Compound, Symmetry, Case, Method, CBM depth below vacuum [eV]
GaAl3BAs5, Imm2, "(100) surface, 7.7 Å film", HSEsol, 4.33